## C22H24CuN4O4 (P-1)
r²SCAN+rVV10 and HSE06 results
position of the strongest infrared absorption band: 3105 cm-1
intensity of the strongest infrared line: 5312 km/mol
total IR intensity: 11902 km/mol
highest LO frequency of the IR-active modes: 3252 cm-1

## monoclinic TiAs$_2$O$_7$ (titanium pyroarsenate) (P2$_1$/c, monoclinic)
r2SCAN results
position of the strongest infrared absorption band: 823 cm-1
intensity of the strongest infrared line: 2265 km/mol
total IR intensity: 12330 km/mol
highest LO frequency of the IR-active modes: 1004 cm-1